Calculated properties

SrMg2Ni (Cmcm, No. 63) by BEEF-vdW (remark: doubtful: the k-mesh, or the interpolation on it, may be too coarse) => density of states within about 0.2 eV of the Fermi energy 0.703 states/eV per atom
HfVInN (P-3m1, No. 164), in the HfTiInN lattice by mBEEF => density of states within about 0.2 eV of the Fermi energy 0.515 states/eV per atom
TiNbZn2 (P4/mmm) by r2SCAN+D3(BJ) => density of states within about 0.2 eV of the Fermi energy 0.602 states/eV per atom, average Fermi velocity 4.344 10⁵ m/s
Ta9Cu (Cmmm) by BLYP => density of states within about 0.2 eV of the Fermi energy 1.220 states/eV per atom
ScZrRuAg (P4mm), (110) surface, 9.0 Å film by HSE06 hybrid DFT => density of states within about 0.2 eV of the Fermi energy 0.513 states/eV per atom
Ti4MoAl3 (I4/mmm, No. 139) by DFT (PBEsol) => density of states within about 0.2 eV of the Fermi energy 0.812 states/eV per atom, polycrystalline shear modulus in the Voigt-Reuss-Hill approximation 48.19 GPa, VRH-averaged elastic modulus E 129.4 GPa, stiffness matrix element C11 230.2 GPa, stiffness matrix element C12 51.96 GPa, stiffness matrix element C13 129.7 GPa
Au4Ag (C2/m, No. 12), (110) surface, 10.3 Å thick layer by HSE06 hybrid DFT => density of states within about 0.2 eV of the Fermi energy 0.218 states/eV per atom
V2MoPd (P4/mmm, No. 123) by vdW-DF2 => density of states within about 0.2 eV of the Fermi energy 1.345 states/eV per atom, average Fermi velocity 2.513 10⁵ m/s
Pd2AuIn4 (C2/m, No. 12) by BLYP => density of states within about 0.2 eV of the Fermi energy 0.424 states/eV per atom
Mg3RhGa2 (Immm, No. 71), (001) surface, 7.7 Å thick layer by BEEF-vdW => density of states within about 0.2 eV of the Fermi energy 0.523 states/eV per atom
Mg8Ag6Sn, (10-11) film, about 13 Å thick (on the ordered crystal's own axes), with Li for the outermost Ag by r2SCAN meta-GGA => density of states within about 0.2 eV of the Fermi energy 0.377 states/eV per atom
In3GaN3Sb (P3m1, No. 156), [0001] axis strained uniaxially by +1% by N12 => density of states within about 0.2 eV of the Fermi energy 0.205 states/eV per atom
Cu2Pt (Fd-3m) by r2SCAN meta-GGA => density of states within about 0.2 eV of the Fermi energy 0.318 states/eV per atom, isotropically averaged Drude plasma energy 6.461 eV, orientation-averaged ρλ product 9.726 10⁻¹⁶ Ω m²
Ti2CoPd (P4/mmm, No. 123) by PBEsol+SOC => density of states within about 0.2 eV of the Fermi energy 1.231 states/eV per atom
NaCl-type LaO by HSE06 hybrid DFT => density of states within about 0.2 eV of the Fermi energy 0.405 states/eV per atom, average Fermi velocity 8.894 10⁵ m/s
tetragonal YC2 by r2SCAN meta-GGA => density of states within about 0.2 eV of the Fermi energy 0.242 states/eV per atom, average Fermi velocity 9.649 10⁵ m/s
Co2PtNi2 (C2/m) by HSE06 hybrid DFT => density of states within about 0.2 eV of the Fermi energy 0.345 states/eV per atom, spin polarization near the Fermi level -38.33 %, maximum spin magnetic moment on a single atom 2.324 Bohr magnetons
MgNiSb (F-43m, No. 216), in the InNiSb lattice by WC => density of states within about 0.2 eV of the Fermi energy 0.542 states/eV per atom, average Fermi velocity 6.176 10⁵ m/s, maximum spin magnetic moment on a single atom 0.000 Bohr magnetons
Zr2GaSe4 (P2/m, No. 10) by DFT (PBEsol) => density of states within about 0.2 eV of the Fermi energy 0.344 states/eV per atom
PtSi2 (Pnnm, No. 58) by r2SCAN+D3(BJ)+SOC => density of states within about 0.2 eV of the Fermi energy 0.299 states/eV per atom
BaBiN3 (Pm-3m, No. 221), in the BaBiO3 lattice by WC => density of states within about 0.2 eV of the Fermi energy 1.126 states/eV per atom
C54 TiSi2 (Fddd), +1.6% biaxial strain in the (100) plane by r2SCAN+rVV10 => density of states within about 0.2 eV of the Fermi energy 0.356 states/eV per atom, strain energy per atom 7.926 meV per atom, mean biaxial stress (tension positive) 5.776 GPa
Ga2AsBi (R3m), on the lattice of Ga2AsSb by revTPSS => density of states within about 0.2 eV of the Fermi energy 0.086 states/eV per atom
Cd2HgSSe2 (P-3m1) by r2SCAN meta-GGA => density of states within about 0.2 eV of the Fermi energy 0.312 states/eV per atom